DFT results

r2SCAN meta-GGA predicts that LuCuO2 (P63/mmc) has a square root of the c-axis mean-square displacement (MSD) of Lu at 298 K of 0.105 angstrom, a u_rms of Lu perpendicular to c at 298 K of 0.065 angstrom, a square root of the c-axis mean-square displacement (MSD) of Cu at 298 K of 0.072 angstrom, a u_rms of Cu perpendicular to c at 298 K of 0.132 angstrom, a square root of the c-axis mean-square displacement (MSD) of O at 298 K of 0.076 angstrom and a u_rms of O perpendicular to c at 298 K of 0.086 angstrom.
r2SCAN meta-GGA gives cementite-type Co3C a √⟨u_a²⟩ of Co at 298 K of 0.064 angstrom, a root-mean-square displacement of cobalt atoms along b at 298 K of 0.070 angstrom, a square root of the c-axis mean-square displacement (MSD) of Co at 298 K of 0.070 angstrom, a √⟨u_a²⟩ of C at 298 K of 0.065 angstrom, a root-mean-square displacement of carbon atoms along b at 298 K of 0.107 angstrom and a square root of the c-axis mean-square displacement (MSD) of C at 298 K of 0.076 angstrom.
r2SCAN meta-GGA gives ZnO (R3m) a square root of the c-axis mean-square displacement (MSD) of Zn at 298 K of 0.090 angstrom, a u_rms of Zn perpendicular to c at 298 K of 0.088 angstrom, a square root of the c-axis mean-square displacement (MSD) of O at 298 K of 0.087 angstrom and a u_rms of O perpendicular to c at 298 K of 0.085 angstrom.
r2SCAN meta-GGA predicts that SnO(SeO3) (Ima2) has a √⟨u_a²⟩ of O at 298 K of 0.112 angstrom, a root-mean-square displacement of oxygen atoms along b at 298 K of 0.135 angstrom and a square root of the c-axis mean-square displacement (MSD) of O at 298 K of 0.119 angstrom.
r²SCAN+U+rVV10 gives CaMn3Cl8 (#166) a square root of the c-axis mean-square displacement (MSD) of Ca at 298 K of 0.214 angstrom, a u_rms of Ca perpendicular to c at 298 K of 0.111 angstrom, a square root of the c-axis mean-square displacement (MSD) of Mn at 298 K of 0.166 angstrom, a u_rms of Mn perpendicular to c at 298 K of 0.116 angstrom, a square root of the c-axis mean-square displacement (MSD) of Cl at 298 K of 0.140 angstrom and a u_rms of Cl perpendicular to c at 298 K of 0.131 angstrom.
r2SCAN meta-GGA gives chalcopyrite MgSiAs2 a square root of the c-axis mean-square displacement (MSD) of Mg at 298 K of 0.126 angstrom, a u_rms of Mg perpendicular to c at 298 K of 0.108 angstrom, a square root of the c-axis mean-square displacement (MSD) of Si at 298 K of 0.088 angstrom, a u_rms of Si perpendicular to c at 298 K of 0.090 angstrom, a square root of the c-axis mean-square displacement (MSD) of As at 298 K of 0.100 angstrom and a u_rms of As perpendicular to c at 298 K of 0.091 angstrom.
r2SCAN meta-GGA predicts that GdZnSn2 (#129) has a square root of the c-axis mean-square displacement (MSD) of Gd at 298 K of 0.096 angstrom, a u_rms of Gd perpendicular to c at 298 K of 0.090 angstrom, a square root of the c-axis mean-square displacement (MSD) of Zn at 298 K of 0.143 angstrom, a u_rms of Zn perpendicular to c at 298 K of 0.188 angstrom, a square root of the c-axis mean-square displacement (MSD) of Sn at 298 K of 0.212 angstrom and a u_rms of Sn perpendicular to c at 298 K of 0.092 angstrom.
r2SCAN meta-GGA gives Ba3Fe2O5Te (#123) a square root of the c-axis mean-square displacement (MSD) of Ba at 298 K of 0.086 angstrom, a u_rms of Ba perpendicular to c at 298 K of 0.081 angstrom, a square root of the c-axis mean-square displacement (MSD) of Fe at 298 K of 0.069 angstrom, a u_rms of Fe perpendicular to c at 298 K of 0.078 angstrom, a square root of the c-axis mean-square displacement (MSD) of O at 298 K of 0.094 angstrom and a u_rms of O perpendicular to c at 298 K of 0.089 angstrom.
r2SCAN meta-GGA predicts that 4H-AlN (#186) has a square root of the c-axis mean-square displacement (MSD) of Al at 298 K of 0.056 angstrom, a u_rms of Al perpendicular to c at 298 K of 0.055 angstrom, a square root of the c-axis mean-square displacement (MSD) of N at 298 K of 0.058 angstrom and a u_rms of N perpendicular to c at 298 K of 0.058 angstrom.
r2SCAN meta-GGA predicts that MgSiAsP (#9) has a √⟨u_a²⟩ of As at 298 K of 0.089 angstrom, a root-mean-square displacement of arsenic atoms along b at 298 K of 0.088 angstrom, a square root of the c-axis mean-square displacement (MSD) of As at 298 K of 0.102 angstrom, a √⟨u_a²⟩ of P at 298 K of 0.088 angstrom, a root-mean-square displacement of phosphorus atoms along b at 298 K of 0.088 angstrom and a square root of the c-axis mean-square displacement (MSD) of P at 298 K of 0.087 angstrom.
r²SCAN+U predicts that MnInCrO4 (#74) has a √⟨u_a²⟩ of Mn at 298 K of 0.075 angstrom, a root-mean-square displacement of manganese atoms along b at 298 K of 0.080 angstrom, a square root of the c-axis mean-square displacement (MSD) of Mn at 298 K of 0.075 angstrom, a √⟨u_a²⟩ of In at 298 K of 0.072 angstrom, a root-mean-square displacement of indium atoms along b at 298 K of 0.062 angstrom and a square root of the c-axis mean-square displacement (MSD) of In at 298 K of 0.067 angstrom.
r²SCAN+U gives KFeCl3 (#62) a √⟨u_a²⟩ of K at 298 K of 0.166 angstrom, a root-mean-square displacement of potassium atoms along b at 298 K of 0.138 angstrom, a square root of the c-axis mean-square displacement (MSD) of K at 298 K of 0.151 angstrom, a √⟨u_a²⟩ of Fe at 298 K of 0.126 angstrom, a root-mean-square displacement of iron atoms along b at 298 K of 0.113 angstrom and a square root of the c-axis mean-square displacement (MSD) of Fe at 298 K of 0.122 angstrom.
r2SCAN meta-GGA predicts that Ag2CuSbS4 (I-42m) has a square root of the c-axis mean-square displacement (MSD) of Ag at 298 K of 0.149 angstrom, a u_rms of Ag perpendicular to c at 298 K of 0.207 angstrom, a square root of the c-axis mean-square displacement (MSD) of Cu at 298 K of 0.151 angstrom, a u_rms of Cu perpendicular to c at 298 K of 0.141 angstrom, a square root of the c-axis mean-square displacement (MSD) of Sb at 298 K of 0.104 angstrom and a u_rms of Sb perpendicular to c at 298 K of 0.100 angstrom.
r2SCAN meta-GGA gives GaO (#71) a √⟨u_a²⟩ of Ga at 298 K of 0.073 angstrom, a root-mean-square displacement of gallium atoms along b at 298 K of 0.083 angstrom, a square root of the c-axis mean-square displacement (MSD) of Ga at 298 K of 0.069 angstrom, a √⟨u_a²⟩ of O at 298 K of 0.075 angstrom, a root-mean-square displacement of oxygen atoms along b at 298 K of 0.074 angstrom and a square root of the c-axis mean-square displacement (MSD) of O at 298 K of 0.086 angstrom.
r²SCAN+U gives Cu2NiSiO5 (C2/m) a √⟨u_a²⟩ of Si at 298 K of 0.066 angstrom, a root-mean-square displacement of silicon atoms along b at 298 K of 0.067 angstrom, a square root of the c-axis mean-square displacement (MSD) of Si at 298 K of 0.061 angstrom, a √⟨u_a²⟩ of O at 298 K of 0.080 angstrom, a root-mean-square displacement of oxygen atoms along b at 298 K of 0.081 angstrom and a square root of the c-axis mean-square displacement (MSD) of O at 298 K of 0.074 angstrom.
r2SCAN meta-GGA predicts that Sn2P2S6 (#14) has a √⟨u_a²⟩ of Sn at 298 K of 0.153 angstrom, a root-mean-square displacement of tin atoms along b at 298 K of 0.176 angstrom, a square root of the c-axis mean-square displacement (MSD) of Sn at 298 K of 0.207 angstrom, a √⟨u_a²⟩ of P at 298 K of 0.104 angstrom, a root-mean-square displacement of phosphorus atoms along b at 298 K of 0.124 angstrom and a square root of the c-axis mean-square displacement (MSD) of P at 298 K of 0.132 angstrom.